P63/mmc C(0001) on R-3m CuRhO2(01-12) | r2SCAN+rVV10 (remark: this method failed a lab check: work of separation) | work of separation: 0.53 J/m²
SrNp(PO4)2 (space group Cmce) | HSE06 | calculated band gap: 3.8 eV